DFT results

Q: What does HSE06 give for positive charge carriers (holes) in tetragonal CdGe2Tm2 in #127?
A: The S (300 K, doping 1e+18 cm⁻³) is 0 uV/K, the S (300 K, doping 1e+19 cm⁻³) is 0 uV/K, the S (300 K, doping 1e+20 cm⁻³) is 0 uV/K and the S (300 K, doping 1e+21 cm⁻³) is 1 uV/K.

Q: What does r²SCAN with spin–orbit coupling give for electrons in the conduction band of cubic AsAuBa2 in #225 (remark: The undoped crystal's own electrons and holes change the coefficient by 10 μV/K or more up to 10¹⁹ per cm³ at 900 K, and the second set's often at heavier doping and lower temperature too. Those values hang on the gap, and on giving electrons and holes the same relaxation time. r2SCAN usually makes a gap too narrow. HSE06 gives these bands a gap of 0.86 eV)?
A: The S (300 K, doping 1e+18 cm⁻³) is -466 uV/K, the S (300 K, doping 1e+19 cm⁻³) is -272 uV/K, the S (300 K, doping 1e+20 cm⁻³) is -105 uV/K and the S (300 K, doping 1e+21 cm⁻³) is -31 uV/K.